| formula | space group | system | method | result |
|---|---|---|---|---|
| nickel oxide Ni3O4 | Cmmm, No. 65 | temperature: 300 | r²SCAN+U | Γ_4ph/Γ_total of heat-carrying phonons at room temperature (r2SCAN+U, BTE) 3.6 %; MFP above which phonons contribute half of κ_L at room temperature from the Boltzmann transport equation with r²SCAN+U 59.1 nm; increase in κ_L for isotopically pure versus natural material at room temperature in r2SCAN+U 4.1 % |
| cadmium manganese aluminum fluoride CdMnAlF7 | P21/m, No. 11 | temperature: 300 | r²SCAN+U | Γ_4ph/Γ_total of heat-carrying phonons at room temperature (r2SCAN+U, BTE) 17.6 %; MFP above which phonons contribute half of κ_L at room temperature from the Boltzmann transport equation with r²SCAN+U 5.1 nm |